- CsIO2F2 (space group Pca2_1): r2SCAN electronic permittivity 2.72